First-principles data

At the DFT (PBE) level, δ-tungsten mononitride (P-6m2, hexagonal) ((0001)-plane biaxial strain: +1.6%, cell clamped out of plane) shows an electronic density of states near the Fermi level (within about 0.2 eV) of 0.546 states/eV per atom, an avg. Fermi velocity vF of 6.697 10⁵ m/s and an avg. in-plane stress (+ = tension) of 11.98 GPa.